We ran r2SCAN meta-GGA on InO(213) surface in I4/mmm, no. 139 and found that its surface energy γ is 0.88 J/m2. We ran r2SCAN meta-GGA on Ga₂Mg₄Nd(010) surface in Cmmm, no. 65 and found that its surface energy γ is 0.85 J/m2. When Rh₇Mg₄As₆(110) surface in Im3̄m, no. 229 is calculated with r2SCAN meta-GGA, the surface energy γ is 1.28 J/m2. We ran r2SCAN meta-GGA on the (001) surface of Nd2Au5Zn5 in Pmmm and found that its surface energy γ is 1.05 J/m2.